Computed values

* CuZr (Pm-3m): PBEsol cell volume V 33.88 Å³, number of formula units Z 1
* Li2ZnSiSe4 (I-42m): r²SCAN+rVV10 cell volume V 352.8 Å³, number of formula units Z 2
* Co3Ge (Pm-3m, #221): HSE06 cell volume V 49.02 Å³, number of atoms in the cell 4, volume per atom 12.25 Å³
* rutile SnO2 (P42/mnm, #136): PBEsol cell volume V 72.69 Å³, number of atoms in the cell 6
* NaMoNF4 (Cc, #9): r²SCAN cell volume V (Z = 4) 430.1 Å³
* TlZn3GaO6 (R3m): r²SCAN cell volume V (hexagonal axes) 400.0 Å³, number of atoms in the cell 33
* NaCu15Mo8O32 (C2, #5): r²SCANh cell volume V 1528 Å³, number of atoms in the cell 112
* RhZn5 (Cmmm, #65): r²SCAN cell volume V (Z = 2) 163.7 Å³, volume per atom 13.64 Å³
* LaB2 (I4/mmm, #139): PBE cell volume V (Z = 2) 113.9 Å³, volume per atom 18.98 Å³
* Rb2MgGeBr6 (P21/c): r²SCAN+rVV10 cell volume V (40 atoms) 1208 Å³
* Nb2Ru (I4/mmm, #139): PBEsol cell volume V (Z = 2) 96.96 Å³
* V11O17 (R-3m, #166): r²SCAN cell volume V (hexagonal axes) 1073 Å³, number of atoms in the cell 84
* FeZn2Al4Ga2 (Amm2, #38): PET-OMat-S (machine-learned potential) cell volume V 278.3 Å³, number of formula units Z 2
* RbNaO (P4/nmm, #129): PBEsol cell volume V (6 atoms) 106.0 Å³
* C30H32N6NiO4P2S4 (P-1, #2): r²SCAN+rVV10 cell volume V (Z = 1) 842.1 Å³
* HfSSe (P2/m): PBE+D3(BJ) cell volume V (Z = 2) 137.6 Å³
* LaPbAlNbO6 (I-4m2, #119): r²SCAN cell volume V 241.8 Å³, number of atoms in the cell 20
* MgYScAl (F-43m, #216): HISS cell volume V (Z = 4) 363.6 Å³
* Pb3STeSe (C2/m): PBEsol cell volume V (Z = 4) 696.9 Å³
* Ga3AlN3As (P3m1, #156): PBEsol cell volume V (Z = 1) 108.9 Å³, volume per atom 13.62 Å³
* SrLiIn4Pd2 (Immm, #71): PET-OMat-S (machine-learned potential) cell volume V (16 atoms) 367.4 Å³
* CsVMo2O8 (P-3m1, #164): r²SCAN cell volume V 225.6 Å³, number of formula units Z 1
* Zr5Al (P-62m, #189): PBEsol cell volume V (6 atoms) 127.9 Å³
* Sc2SiSb (Cmcm, #63): r²SCAN cell volume V 347.2 Å³, number of atoms in the cell 16
* Zn4P2S (P4/mmm, #123): LDA cell volume V 116.3 Å³, number of atoms in the cell 7
* Fe3Co7 (Amm2, #38): PBEsol cell volume V 211.2 Å³, number of formula units Z 2
* rock-salt GeSe (Fm-3m): PBE cell volume V 180.7 Å³, number of atoms in the cell 8
* BaCoN (Pbcm): r²SCAN cell volume V (24 atoms) 494.4 Å³, volume per atom 20.60 Å³
* ordered Cs0.75Rb0.25Pb (Pmn21, #31): r²SCAN cell volume V 803.2 Å³, number of atoms in the cell 16, volume per atom 50.20 Å³
* WPt2Cu (P4/mmm): HISS+SOC cell volume V 56.88 Å³, number of atoms in the cell 4
* Mg2Ti3Ag (P4/mmm, #123): r²SCAN+D3(BJ)-ATM (remark: doubtful) cell volume V (Z = 1) 110.5 Å³
* tetragonal Mo2B: r²SCAN cell volume V (Z = 4) 145.7 Å³